Calculated properties

| compound | symmetry | method | field gradient Vzz (Hf) [×10²¹ V/m²] | field gradient's asymmetry (Hf) | quadrupole coupling size (Hf) [MHz] | highest NQR line (Hf) [MHz] | field gradient Vzz (Ni) [×10²¹ V/m²] | field gradient's asymmetry (Ni) |
|---|---|---|---|---|---|---|---|---|
| intermetallic HfNiRhZn | I-4m2, #119 | DFT (r2SCAN) | -1.99 | 0.00 | 162 | 34.7 | 0.12 | 0.00 |